## Li2MgNi3H9 (space group P-3m1)
GGA-PBEsol results
volume of the conventional unit cell (Z = 1): 102.4 Å³
volume per atom: 6.828 Å³